Calculated properties

GGA-PBEsol run on MnFeB2 in Amm2 finished: average current spin polarisation with electron–phonon scattering alone = 24 %, max. current spin polarization P_max over all directions (e–ph scattering only) = 37 %, magnitude of the mean phonon-limited current spin polarization = 24 %, electrical resistivity due to phonon scattering at 300 K along the least resistive direction = 15.16 μΩ cm